Computed values

compound	symmetry	theory	result
ErS2	P21/c, no. 14	DFT (r2SCAN)	hole effective mass along c 0.15 m0; effective mass of holes in the b direction 0.35 m0; hole effective mass along [100] 6.0 m0
SrIn2SnBr6	R3	r²SCAN+rVV10	m* of holes parallel to the (001) plane 1.2 m0; hole effective mass along c 3.1 m0
Rh2NiF12	P-1, no. 2	r²SCAN+U+rVV10	effective mass of holes at 3° to the b-axis 16 m0; hole effective mass mh* at 8° to the [10−1] axis 42 m0
CaSb2S4	C2	r²SCAN+rVV10	hole effective mass at 16 degrees from the crystallographic c direction 0.78 m0; effective mass of holes in the b direction 0.90 m0; hole effective mass at 16° from the normal to the bc plane 3.6 m0
ordered Cs0.5Li0.5CeS2	Cmcm, no. 63	r²SCAN+rVV10	hole effective mass along [100] 30 m0
Mn3SrO6	Cc, no. 9	r²SCAN+U	hole effective mass mh* at 8° to the [10−1] axis 5.2 m0; hole effective mass mh* at 14° to the [101] axis 9.2 m0; effective mass of holes in the b direction 20 m0
Rh2BaF12	P-1, no. 2	r²SCAN+rVV10	hole band mass in a direction inclined at 11° to [100] 14 m0; effective mass of holes at 4° to the b-axis 29 m0
Hf2Ru3Sb2	R3m	DFT (r2SCAN)	m* of holes parallel to the (001) plane 0.41 m0; hole effective mass along c 0.36 m0
ZnSb2O9P2	P212121, no. 19	DFT (r2SCAN)	effective mass of holes in the b direction 2.1 m0; hole effective mass along [100] 2.3 m0; hole effective mass along c 21 m0
C5H5BF3NO	P-1, no. 2	r²SCAN+rVV10	hole band mass in a direction inclined at 3° to [100] 1.4 m0; hole effective mass at 6° from the normal to the ac plane 9.5 m0
K2CuSO4Cl2	Pnma, no. 62	DFT (r2SCAN)	effective mass of holes in the b direction 1.0 m0; hole effective mass along [100] 20 m0
MoLi2Cl6	R-3, no. 148	r²SCAN+U+rVV10	m* of holes parallel to the (001) plane 2.2 m0; hole effective mass along c 5.5 m0